Calculations on Ti4CuAg (P4/mmm) with DFT (r2SCAN) yield a L* of 83, an a* (CIELAB colour) of -3, a colour coordinate b* of 3 and a chroma (C*ab) of 4.

With DFT (r2SCAN), we obtain for La2Ni4ZnSn3 (P-4m2) a L* of 73, an a* (CIELAB colour) of 5, a colour coordinate b* of 4 and a chroma (C*ab) of 6.

With DFT (r2SCAN), we obtain for Fe2ZrGe (Fm-3m) a L* of 71, an a* (CIELAB colour) of 5, a colour coordinate b* of 0.00 and a chroma (C*ab) of 5.

With r2SCAN+rVV10, we obtain for Ba4AuBi2 (R-3m) a L* of 70, an a* (CIELAB colour) of -3, a colour coordinate b* of -10 and a chroma (C*ab) of 10.

Calculations on Pt5Ga3 (Pbam) with DFT (r2SCAN) yield a L* of 81, an a* (CIELAB colour) of 1, a colour coordinate b* of 4 and a chroma (C*ab) of 4.

With DFT (r2SCAN), we obtain for CaPd3Pt2 (P6/mmm) a L* of 84, an a* (CIELAB colour) of -1, a colour coordinate b* of 4 and a chroma (C*ab) of 4.

Calculations on Ca2Rh4CuAs3 (P-4m2) with DFT (r2SCAN) yield a L* of 76, an a* (CIELAB colour) of 2, a colour coordinate b* of -1 and a chroma (C*ab) of 2.

With DFT (r2SCAN), we obtain for ScCu5Sn2 (P4/mmm) a L* of 82, an a* (CIELAB colour) of -2, a colour coordinate b* of 4 and a chroma (C*ab) of 5.

With DFT (r2SCAN), we obtain for MgTi2Ta (P4/mmm) a L* of 79, an a* (CIELAB colour) of 2, a colour coordinate b* of 6 and a chroma (C*ab) of 6.

With DFT (r2SCAN), we obtain for ScZrCoCu (F-43m) a L* of 75, an a* (CIELAB colour) of 6, a colour coordinate b* of 11 and a chroma (C*ab) of 13.

Calculations on Ta5NbC6 (C2/m) with DFT (r2SCAN) yield a L* of 79, an a* (CIELAB colour) of 1, a colour coordinate b* of 27 and a chroma (C*ab) of 27.

Calculations on Cu4Al (I4/m) with DFT (r2SCAN) yield a L* of 87, an a* (CIELAB colour) of 12, a colour coordinate b* of 29 and a chroma (C*ab) of 31.

Calculations on BaSrAgZn (F-43m) with DFT (r2SCAN) yield a L* of 70, an a* (CIELAB colour) of 7, a colour coordinate b* of -8 and a chroma (C*ab) of 11.

Calculations on Cu3Sn4 (C2/m) with DFT (r2SCAN) yield a L* of 90, an a* (CIELAB colour) of -1, a colour coordinate b* of 4 and a chroma (C*ab) of 4.

With DFT (r2SCAN), we obtain for LaRhGa (Pnma) a L* of 78, an a* (CIELAB colour) of -2, a colour coordinate b* of 2 and a chroma (C*ab) of 3.

With DFT (r2SCAN), we obtain for Ba2Zn3Al5 (Ibam) a L* of 79, an a* (CIELAB colour) of 2, a colour coordinate b* of -2 and a chroma (C*ab) of 3.